Computed values

Q: What does r2SCAN meta-GGA give for MgRu2O6 (space group P321)?
A: The formation energy per atom is -1.5 eV atom⁻¹.

Task: estimate the MACE-MPA-0 (machine-learned potential) result for AgSn2Sb (space group P4/mmm).
Answer: formation energy per atom 0.1 eV atom⁻¹